r2SCAN predicts that Al1 Cl3 I1 K1 (P2_12_12_1) has a cell volume V of 794.2 Å³ and a number of formula units Z of 4.
PET-OMat-S (machine-learned potential) predicts that Cs1 K1 P2 Zn2 (P-3m1) has a cell volume V of 162.4 Å³ and a number of atoms in the cell of 6.